DFT results

1. Zr2TiMoS8 (P-3m1, No. 164): r2SCAN+D3(BJ) cell volume V 245.5 Å³, number of formula units Z 1
2. Pb5Se4Te (I4/mmm, No. 139): r²SCAN unit-cell volume 612.3 Å³, number of atoms in the cell 20